Computed values

Crystal, Space group, Functional, Mean-field transition temperature T_MF without 4f moments [K]
orthorhombic ErCoSn, #62, r2SCAN, 388